First-principles data

* scheelite-type YVO4 [I41/a]: r2SCAN Froehlich coupling parameter of the electron polaron 4.41, polaron binding energy for electrons 316 meV, valence-band Fröhlich constant 3.97, binding energy E_pol of a hole polaron 283 meV, hole polaron effective mass 9.5 m0
* monoclinic La3RuCu [C2/m]: r2SCAN real part of the relative permittivity at 633 nm -1.1, optical dielectric constant (imaginary part, 633 nm) 24
* cubic MgNi4Sb [F-43m]: PET-OMat-S (machine-learned potential) lowest q = 0 optical phonon frequency ν_opt (minus sign if imaginary) -33.56 cm^-1
* orthorhombic CuMg14AlO16 [Pmmm], at T = 600 K: r2SCAN wavenumber below which vibrational modes carry 50% of the heat current 103 cm^-1, wavenumber below which vibrational modes carry 90% of the heat current 410 cm^-1
* SrMgIn2 [Cmcm]: r2SCAN ε_2 at 0.5 eV excluding the intraband (Drude) term 45, ε_2 at 0.75 eV excluding the intraband (Drude) term 35, ε_2 at 1 eV excluding the intraband (Drude) term 38, ε_2 at 1.25 eV excluding the intraband (Drude) term 34, ε_2 at 1.5 eV excluding the intraband (Drude) term 25, ε_2 at 2 eV excluding the intraband (Drude) term 20
* cubic FeRuIrSi [F-43m]: r2SCAN ε_2 at 0.5 eV excluding the intraband (Drude) term 8.8, ε_2 at 0.75 eV excluding the intraband (Drude) term 11, ε_2 at 1 eV excluding the intraband (Drude) term 15, ε_2 at 1.25 eV excluding the intraband (Drude) term 15, ε_2 at 1.5 eV excluding the intraband (Drude) term 17, ε_2 at 2 eV excluding the intraband (Drude) term 22
* rhombohedral Fe2Ir3 [R-3m]: r2SCAN normalized volume derivative of the magnetic moment, (V/M)(dM/dV) 0.80, inverse volume compressibility 273 GPa
* β-brass (CuZn) [Pm-3m], Sn at infinite dilution: r2SCAN (remark: it replaces Zn; with a chemical potential of -0.18 eV for the replaced atom) heat of solution with respect to the pure elemental solute 0.72 eV